Calculated properties

We ran DFT-r2SCAN on monoclinic Sr2Mg2P3 in C2/m and found that its ω_max is 397 cm^-1, its average phonon frequency ⟨ω⟩ is 203 cm^-1, its Debye temperature θ_D from the average phonon frequency is 389 K, its width of the widest forbidden frequency range between phonon bands is 0 cm^-1, its E_ZPE is 37.7 meV atom⁻¹ and its c_V(298 K) is 0.503 kJ/(kg K).
When monoclinic KCu2MnCl6 in C2/c is calculated with r2SCAN+U+rVV10, the magnetization M is 0.40 μB per atom.
We ran PBE+D3 on KPb2Cl5 in P21/c (remark: it relaxed far from the starting structure; without LO-TO splitting) and found that its highest-frequency Γ mode without LO–TO splitting is 213 cm^-1.
We ran r2SCAN with HSE06 band edges on an O vacancy defect in triclinic La2As4O9 in P-1 (Wyckoff 2i, x = 0.15, y = 0.6, z = 0.64, growth conditions giving the defect its lowest formation energy) (remark: further charges may be stable) and found that its defect formation energy at the valence band maximum (q = +2) is -2.43 eV, its defect formation energy at the valence band maximum (q = +1) is -0.24 eV, its defect formation energy at the valence band maximum (q = 0) is 1.79 eV, its defect formation energy at the valence band maximum (q = -1) is 5.32 eV and its defect formation energy at the valence band maximum (q = -2) is 8.97 eV.